crystal  space group  theory  remark  result
Na3Li2I5  Imm2  PBEsol  -  volume of the unit cell 659.0 Å³; number of atoms in the cell 20
TaBa2As3  Cmcm, no. 63  r2SCAN+rVV10  -  volume of the unit cell 677.0 Å³; number of atoms in the cell 24
CuCd  P-6m2, no. 187  r²SCAN  doubtful  cell volume (Z = 1) 32.29 Å³
Al5P2Sb3  I-4m2  PBEsol  -  unit cell volume 507.3 Å³; number of formula units Z 2
C12H16CdN2O8  C2/m, no. 12  r2SCAN+D3(BJ)  -  cell volume V (Z = 2) 734.0 Å³
SnFe2MnCo2O8  C2/m, no. 12  r2SCAN+U  -  unit cell volume (Z = 2) 320.9 Å³; volume per atom 11.46 Å³
Hg4CdSeTe4  Imm2, no. 44  SevenNet-l3i5 (machine-learned potential)  -  unit cell volume 711.0 Å³; number of formula units Z 2
MoZr2Ge2  P4/mbm, no. 127  r²SCAN  -  unit-cell volume (Z = 2) 178.6 Å³
B2 CuPd  -  PBE  -  unit cell volume (2 atoms) 27.63 Å³
spinel CoCr2O4  Fd-3m  r2SCANh  -  unit cell volume 574.6 Å³; number of atoms in the cell 56
Fr4CuBr3  Cmmm  r²SCAN  -  unit cell volume (Z = 2) 832.7 Å³
Zn3Pd  I4/mmm, no. 139  r²SCAN  -  cell volume (Z = 2) 111.0 Å³